Simulation summary

compound; symmetry; method; result
Fe3Ni; Fm-3m; EAM (force field); conventional cell volume (16 atoms) 176.6 Å³
ZnTiF6; C2/m; LDA; "unit cell volume 205.3 Å³; number of formula units Z 2"